Computed values

Q: What does r2SCAN+rVV10 give for Mg2HfO4 (space group R-3m)?
A: The magnetic moment is 0.00 μB per formula unit.